Simulation summary

- rhombohedral Fe4 Ge2 Ni1 (space group R-3m, No. 166): r2SCAN with spin–orbit coupling orbital moments (spins along c, Ni) 0.010 μB, orbital moments (spins along a, Ni) 0.010 μB
- orthorhombic Co1 Mn3 Ta4 (space group Pmmm, No. 47): r2SCAN with spin–orbit coupling orbital moments (spins along a, Co) 0.089 μB
- CoNi7 (space group P-6m2): r2SCAN with spin–orbit coupling orbital moments (spins along c, Co) 0.080 μB, orbital moments (spins along a, Co) 0.078 μB
- tetragonal Co2 Cr1 Ti3 (space group P4/mmm, No. 123): r2SCAN with spin–orbit coupling orbital moments (spins along c, Co) 0.036 μB, orbital moments (spins along a, Co) 0.036 μB